Simulation summary

crystal; symmetry; method; result
tetragonal CoRhNi4Si6; I4/mmm; DFT-PBEsol; "conventional cell volume 269.9 Å³; number of formula units Z 2"
GaAl2P3; P31m; PET-OMat-S (machine-learned potential); "unit cell volume 250.7 Å³; number of atoms in the cell 12"
Cs3NaPb8O18; C2/m; r2SCAN+rVV10; "volume of the conventional unit cell 2065 Å³; number of formula units Z 4; volume per atom 17.21 Å³"
Sn4Se5Te3; P3m1; rVV10; "unit cell volume 348.4 Å³; number of atoms in the cell 12"
triclinic Ca10InNb5O24; P1; hybrid DFT (HSE06); "volume of the conventional unit cell 508.4 Å³; number of atoms in the cell 40"
cubic Mg2PtAg; Fm-3m; DFT (r2SCAN); "volume of the conventional unit cell 265.1 Å³; number of formula units Z 4"
trigonal CdZnS2; P3m1; DFT-PBEsol; "cell volume (8 atoms) 175.5 Å³; volume per atom 21.94 Å³"
PdNb2O3S3; Cm; PBE+D3(BJ); "unit cell volume (18 atoms) 282.8 Å³; volume per atom 15.71 Å³"
Ba6SiGeO2; I-42m; mBEEF; "unit cell volume 620.1 Å³; number of atoms in the cell 20"
Ba3MgSn2; Ibam; DFT (r2SCAN); unit cell volume (24 atoms) 972.0 Å³
tetragonal InAl4N5; I-4; DFT (LDA); "conventional cell volume 221.2 Å³; number of formula units Z 2"
IrVF6; Fm-3m; DFT (r2SCAN); "unit-cell volume (Z = 4) 484.8 Å³; volume per atom 15.15 Å³"
cubic Au2ZnGe; Fm-3m; MACE-MPA-0 (machine-learned potential); "unit cell volume 282.8 Å³; number of atoms in the cell 16; volume per atom 17.68 Å³"
rhombohedral VCo2Ni; R-3m; DFT (r2SCAN); "conventional cell volume (hexagonal axes) 391.3 Å³; number of atoms in the cell 36"
orthorhombic Ag2PSe4; Cmcm; DFT (r2SCAN); "volume of the unit cell 676.5 Å³; number of formula units Z 4; volume per atom 24.16 Å³"
chalcopyrite CdSiAs2; I-42d; PET-OMat-S (machine-learned potential); "cell volume V 397.1 Å³; number of atoms in the cell 16"